1. Ti₂Ta₄Al₃C₃ (space group No. 15): r2SCAN occupation n_2p per C atom 3.3, occupied C 2p band centre relative to E_F -4.63 eV
2. HfCuGe (space group No. 139): r2SCAN occupation n_4p per Ge atom 3.2, occupied Ge 4p band centre relative to E_F -3.53 eV
3. Ca2SnGe (space group P21/m): r2SCAN unscreened free-carrier plasma energy ħω_p 2.93 eV, lowest principal unscreened plasma frequency 2.24 eV, lowest plasmon excitation energy 12.62 eV, α_s (opaque sample) 60 %, luminous transmittance T_lum for a 10 nm thin film 24 %, hyperbolic spectral bandwidth Δ(ħω) 0.05 eV
4. K₆InO₄ (space group No. 186): r2SCAN ρλ figure of merit along the worst transport axis 660 ×10⁻¹⁶ Ω m²
5. BaMg₂V₂O₈ (space group No. 148): r2SCAN shifted to the HSE06 gap long-wavelength limit of the optical refractive index n_∞ 1.94, high-frequency dielectric constant ε_∞ 3.78, RI at 589 nm 1.99, zero-frequency electronic birefringence Δn(0) 0.050, birefringence at a wavelength of 589 nm 0.054, Abbe coefficient 31
6. PbSe₂O₆ (space group No. 14): HSE06+BSE binding energy E_bind of the lowest momentum-direct exciton 0.540 eV
7. RuCo₂CuNiAl₅ (space group No. 38): HSE06 calculated band gap 0.00 eV
8. Na₃ScI₄Br₂ (space group No. 5): r2SCAN+rVV10 EFG V_zz (Sc) -0.89 ×10²¹ V/m², η of the EFG at Sc 0.31, magnitude of the Sc quadrupole coupling constant 4.71 MHz, highest Sc NQR frequency 1.00 MHz, EFG V_zz (Br) 9.62 ×10²¹ V/m², η of the EFG at Br 0.60